Computed values

FeC$_2$ (Pmmn)
functional: PET-OMat-S (machine-learned potential)
unit cell volume: 45.43 Å³
number of formula units Z: 2
volume per atom: 7.572 Å³